Calculated properties

compound & symmetry & functional & isochoric heat capacity (50 K) [J/(mol K)] & isochoric heat capacity (100 K) [J/(mol K)] & isochoric heat capacity (200 K) [J/(mol K)] & isochoric heat capacity (298 K) [J/(mol K)] & isochoric heat capacity (600 K) [J/(mol K)] & isochoric heat capacity (1000 K) [J/(mol K)] & experimental value \\
\hline
fergusonite TmNbO₄ & - & r2SCAN & 17.4 & 48.0 & 90.0 & 112.8 & 138.0 & 145.2 & - \\
normal spinel MgGa₂O₄ & - & r2SCAN & 9.8 & 39.2 & 96.6 & 128.8 & 160.3 & 169.4 & - \\
BiRhSe & P2₁3, #198 & r2SCAN & 23.4 & 50.7 & 67.2 & 71.4 & 73.8 & 74.4 & - \\
NaNiH₃ & Pm3̄m, #221 & r2SCAN & 6.5 & 26.0 & 46.5 & 62.0 & 95.5 & 111.5 & - \\
ordered Ba₀.₂₅Ca₀.₇₅Se & P4/mmm, #123 & r2SCAN+rVV10 & 19.4 & 37.0 & 46.0 & 48.0 & 49.4 & 49.8 & - \\
KSrPS4 & Pnma & r2SCAN+rVV10 & 54.6 & 98.7 & 137.9 & 154.0 & 168.7 & 172.2 & - \\
Sr2HoSbO6 & P21/c & r2SCAN & 41 & 100 & 168 & 202 & 235 & 244 & - \\
yellow-phase CsSnI3 & Pnma & r2SCAN+rVV10 & 94.0 & 115.0 & 122.0 & 123.5 & 124.5 & 124.5 & - \\
BaGaH₅ & P2₁, #4 & r2SCAN & 30.8 & 49.7 & 73.5 & 94.5 & 132.3 & 153.3 & - \\
Ni₂Co(PO₄)₂ & P2₁, #4 & r2SCAN+U & 23 & 83 & 168 & 217 & 283 & 308 & - \\
VNICl₃ & P1̄, #2 & r2SCAN+U+rVV10 & 43.2 & 79.2 & 114.6 & 129.0 & 142.8 & 147.0 & - \\
Ba₂MgBiSb & Cmc2₁, #36 & r2SCAN+rVV10 & 69.0 & 102.0 & 118.0 & 121.5 & 124.0 & 124.5 & - \\
Cs₂Pt₃S₄ & Fmmm, #69 & r2SCAN+rVV10 & 87.3 & 138.6 & 189.9 & 207.0 & 219.6 & 223.2 & - \\
AgCO₃ & C2/c, #15 & r2SCAN & 20.5 & 44.0 & 67.5 & 81.0 & 105.0 & 116.0 & - \\
CrWO3 & P21/c & r2SCAN+U & 12.0 & 36.0 & 74.0 & 95.0 & 115.5 & 121.5 & - \\
T′-La2CuO4 & I4/mmm & r2SCAN & 25.9 & 72.1 & 126.7 & 149.1 & 167.3 & 172.2 & - \\
body-centered cubic Na & - & r2SCAN & 14.8 & 21.5 & 24.0 & 24.5 & 24.8 & 24.9 & heat capacity 28.2 J/(mol K) (β, 298 K) \\
TlSmTe₂ & R3̄m, #166 & r2SCAN+rVV10 & 64.0 & 88.0 & 96.4 & 98.4 & 99.6 & 99.6 & - \\
Sr₂Bi₂O₂Te₃ & C2/m, #12 & r2SCAN+rVV10 & 103.5 & 158.4 & 196.2 & 209.7 & 220.5 & 223.2 & - \\
Sc₆TaO₁₂ & R3̄, #148 & r2SCAN & 44 & 139 & 294 & 370 & 443 & 462 & - \\
BaBi₃Fe₃TiO₁₂ & R3, #146 & r2SCAN+U & 82 & 186 & 336 & 406 & 472 & 488 & - \\
KAlBr₄ & Pnna, #52 & r2SCAN+rVV10 & 77.4 & 110.4 & 132.6 & 141.0 & 147.0 & 148.8 & - \\
AgGaTeSe & Cc & r2SCAN+rVV10 & 44.4 & 73.6 & 91.6 & 96.0 & 98.8 & 99.6 & - \\
Er(OH)₃ & P6₃/m, #176 & r2SCAN & 14.0 & 39.2 & 82.6 & 107.8 & 135.8 & 147.7 & - \\
Mg₃Ti₂Al₁₈ & Fd3̄m, #227 & r2SCAN & 74 & 262 & 451 & 513 & 557 & 568 & - \\
Ca₆SeS₅ & C2/m, #12 & r2SCAN & 53 & 166 & 253 & 277 & 294 & 298 & - \\
Na2BaCoV2O8 & P-3 & r2SCAN+U & 57 & 141 & 230 & 272 & 322 & 339 & - \\
KAg₂IrCl₆ & R3̄, #148 & r2SCAN+rVV10 & 97 & 166 & 219 & 235 & 246 & 248 & - \\
Zr₅Ir₃ & P6₃/mcm, #193 & r2SCAN & 79.2 & 148.0 & 184.0 & 192.0 & 197.6 & 199.2 & - \\
NaTlO₂ & R3̄m, #166 & r2SCAN & 18.4 & 45.2 & 75.6 & 87.2 & 96.4 & 98.4 & - \\
V₃AlC & Cmcm, #63 & r2SCAN & 9.0 & 39.0 & 79.5 & 98.0 & 116.5 & 121.5 & - \\
BaFe(SO4)2 & P-1 & r2SCAN+U & 49 & 104 & 162 & 199 & 258 & 282 & - \\